Calculated properties

* epsilon-TaN (space group P-62m, no. 189): derived from r2SCAN and from harmonic phonons (PBEsol) ρc_v (PBEsol, harmonic, 298 K) 2.61 MJ/(m³·K)
* CuCoMn2O6 (space group P1): derived from r2SCAN+U and from harmonic phonons (PBEsol) ρc_v (PBEsol, harmonic, 298 K) 3.27 MJ/(m³·K)